Simulation summary

r²SCAN run on mercury neptunium oxide (HgNpO4) in Cmmm finished: shear modulus G = 26 GPa, modulus of elasticity in tension = 70 GPa
r²SCAN run on nickel titanium fluoride (NiTiF6) in R-3 finished: shear modulus G = 34.2 GPa, modulus of elasticity in tension = 69 GPa
r²SCAN run on tantalum molybdenum carbide (TaMo2C2) in R-3m finished: shear modulus G = 113.5 GPa, modulus of elasticity in tension = 303 GPa
r2SCAN+rVV10 run on sodium molybdenum oxide (NaMo2O4) in P2_1/m finished: shear modulus G = 52 GPa
PBE run on lithium osmium boride (Li2Os3B2) in Pbam finished: shear modulus G = 95 GPa, modulus of elasticity in tension = 247 GPa
r²SCAN run on intermetallic GdCuAu in Imm2 finished: shear modulus G = 22 GPa, modulus of elasticity in tension = 60 GPa
r2SCAN+rVV10 run on ScBr3Cl6 in R-3 finished: shear modulus G = 5.3 GPa, modulus of elasticity in tension = 12.8 GPa
r²SCAN run on NaCo2As2 in I4/mmm finished: shear modulus G = 24 GPa, modulus of elasticity in tension = 64 GPa
r²SCAN run on BaZn3V2O8(OH)2 in R-3m finished: shear modulus G = 39 GPa, modulus of elasticity in tension = 103 GPa
r²SCAN run on ordered Ba0.5Ca0.5Hg2P2 in I-4m2 finished: shear modulus G = 15 GPa, modulus of elasticity in tension = 39 GPa
r²SCAN run on manganese iron silicide (Mn2FeSi) in F-43m, non-spin-polarized finished: shear modulus G = 127 GPa, modulus of elasticity in tension = 332 GPa
PBE run on TaAs2 in C2/m finished: shear modulus G = 96.9 GPa, modulus of elasticity in tension = 234 GPa
r²SCAN run on titanium iron phosphide (TiFe4P12) in Im-3 finished: shear modulus G = 118 GPa, modulus of elasticity in tension = 283 GPa
r2SCAN+rVV10 run on bismuth cadmium sulfide (Bi2CdS4) in C2/m finished: shear modulus G = 18 GPa, modulus of elasticity in tension = 47 GPa
r²SCAN run on zirconium palladium arsenide (ZrPdAs) in P-62m, non-spin-polarized finished: shear modulus G = 57 GPa, modulus of elasticity in tension = 151 GPa
PBE run on tantalum rhodium boride (TaRhB) in Pnma finished: shear modulus G = 107.1 GPa, modulus of elasticity in tension = 285 GPa
r2SCAN+rVV10 run on thallium mercury cadmium telluride (Tl2Hg2CdTe4) in Cc finished: shear modulus G = 12 GPa, modulus of elasticity in tension = 32 GPa
r²SCAN run on intermetallic Rh4Ir in P-3m1 finished: shear modulus G = 151 GPa, modulus of elasticity in tension = 388 GPa
r²SCAN run on intermetallic NiRuGa2 in Fm-3m finished: shear modulus G = 65 GPa, modulus of elasticity in tension = 177 GPa
r²SCAN run on silver osmium oxide (AgOsO3) in R-3c finished: shear modulus G = 81 GPa, modulus of elasticity in tension = 217 GPa
r²SCAN run on lanthanum nickel platinum antimonide (La4NiPtSb4) in P2_1/m finished: shear modulus G = 35 GPa, modulus of elasticity in tension = 90 GPa
r²SCAN run on Ag7CuAs4O14Cl in Cc finished: shear modulus G = 15 GPa, modulus of elasticity in tension = 42 GPa
r²SCAN run on zirconium palladium antimonide (ZrPdSb) in Pnma finished: shear modulus G = 34 GPa, modulus of elasticity in tension = 95 GPa
r²SCAN run on intermetallic MnFePd2 in I4/mmm finished: shear modulus G = 57 GPa, modulus of elasticity in tension = 152 GPa
r²SCAN run on protactinium niobium sulfide (Pa3NbS4) in Pm-3m finished: shear modulus G = 52 GPa, modulus of elasticity in tension = 139 GPa
r2SCAN+rVV10 run on ordered K0.5Na1.5P3 in Fmm2 finished: shear modulus G = 13 GPa, modulus of elasticity in tension = 33 GPa
r²SCAN run on diyttrium tritelluride (Y2Te3) in Fddd finished: shear modulus G = 22 GPa, modulus of elasticity in tension = 54 GPa
r²SCAN run on Os3As4Te2 in P2_1/c finished: shear modulus G = 111 GPa, modulus of elasticity in tension = 270 GPa
r2SCAN+rVV10 run on selenious anhydride (SeO2) in Ibam finished: shear modulus G = 12 GPa, modulus of elasticity in tension = 31 GPa
r2SCAN+rVV10 run on Sr2ZnO2Cl2 in I4/mmm finished: shear modulus G = 39 GPa, modulus of elasticity in tension = 99 GPa
r²SCAN run on intermetallic LaMgGa in P-62m finished: shear modulus G = 37 GPa, modulus of elasticity in tension = 90 GPa
r2SCAN+rVV10 run on intermetallic Ba2CdPb in Fm-3m finished: shear modulus G = 18 GPa, modulus of elasticity in tension = 45 GPa